Computed values

formula & symmetry & method & remark & result \\
\hline
monazite-(Nd) (neodymium orthophosphate) & - & GGA-PBE & - & cell volume 303.4 Å³; number of atoms in the cell 24 \\
CsTiS2 & Immm & r²SCAN & - & cell volume 524.0 Å³; number of formula units Z 4 \\
Pd33RhMn10I2 & Amm2 & r²SCAN & - & cell volume 1455 Å³; number of formula units Z 2 \\
ZnRh6Co & C2/m & r²SCAN & - & cell volume (16 atoms) 214.4 Å³; volume per atom 13.40 Å³ \\
tetragonal YLiO2 & - & GGA-PBE & - & cell volume 208.2 Å³; number of atoms in the cell 16 \\
Re4Y2SiGeC2 & Amm2 & rev-vdW-DF2 & - & cell volume 316.1 Å³; number of formula units Z 2; volume per atom 15.81 Å³ \\
KLaSiS4 & P21/m & GGA-PBE & - & cell volume (14 atoms) 375.1 Å³ \\
Zn3CaO4 & R3m & GGA-PBEsol & - & cell volume (hexagonal axes, 24 atoms) 311.3 Å³; volume per atom 12.97 Å³ \\
Cu3SbS2Te2 & Cmm2 & r²SCAN & - & cell volume 370.6 Å³; number of atoms in the cell 16; volume per atom 23.16 Å³ \\
α-magnesium bismuthide & P-3m1 & r2SCAN+rVV10 & - & cell volume (5 atoms) 137.9 Å³; volume per atom 27.58 Å³ \\
Au7Rb3 & Cmmm & GGA-PBE & - & cell volume (Z = 2) 573.0 Å³ \\
Heusler InCu2Sc & - & LDA+SOC & - & cell volume 243.5 Å³; number of atoms in the cell 16 \\
AlCoRuMn & F-43m & HSE & doubtful & cell volume (16 atoms) 217.2 Å³; volume per atom 13.57 Å³ \\
Sr2BaO3 & P-3m1 & r²SCAN & - & cell volume 110.9 Å³; number of formula units Z 1 \\
CoGe2Si2 & P4bm & r²SCAN & - & cell volume (Z = 2) 148.2 Å³ \\
WFe2Al & Fm-3m & EAM (force field) & not the ground state & cell volume (Z = 4) 217.0 Å³ \\
Zn2Mg6N & P4/mmm & r²SCAN & - & cell volume 155.5 Å³; number of formula units Z 1 \\
tetragonal potassium azide & - & r2SCANh & - & cell volume 260.3 Å³; number of formula units Z 4 \\
Ag2MgBa & Pmmn & r²SCAN & - & cell volume (Z = 2) 230.2 Å³ \\
GeSi2N4 & R3m & r²SCAN & - & cell volume (hexagonal axes) 369.2 Å³; number of atoms in the cell 42; volume per atom 8.790 Å³ \\
W2HfCN2 & P3m1 & r²SCAN & - & cell volume 64.74 Å³; number of formula units Z 1 \\
BaZnCO3F2 & P63/m & HSE & - & cell volume 204.6 Å³; number of formula units Z 2; volume per atom 12.79 Å³ \\
PbBa3O4 & R3m & r2SCAN+rVV10 & - & cell volume (hexagonal axes) 488.2 Å³; number of formula units Z 3 \\
MgHgZnSe3 & Pmm2 & r²SCAN & - & cell volume (12 atoms) 312.7 Å³ \\
Sc6Sb2PS3 & C2/m & r²SCAN & - & cell volume 490.5 Å³; number of formula units Z 2 \\
MgRbP & P4/nmm & HSE & - & cell volume (6 atoms) 160.8 Å³ \\
delafossite ScAgO2 & R-3m & GGA-PBE & - & cell volume (hexagonal axes) 170.3 Å³; number of atoms in the cell 12 \\
cobalt monogermanide (CoGe) & Pnma & PET-OMAD-S (machine-learned potential) & - & cell volume (8 atoms) 101.7 Å³ \\
AlInO3 & Pm-3m & GGA-PBEsol & - & cell volume 49.75 Å³; number of atoms in the cell 5 \\
Cm2SiO4(CO3) & P-1 & r²SCAN & - & cell volume 267.3 Å³; number of atoms in the cell 22; volume per atom 12.15 Å³ \\
Ag3MgSc4 & Pmmm & r²SCAN & - & cell volume 164.6 Å³; number of formula units Z 1; volume per atom 20.57 Å³ \\
K2PtCl6-type potassium hexachlorotitanate & - & GGA-PBEsol & - & cell volume 921.6 Å³; number of atoms in the cell 36 \\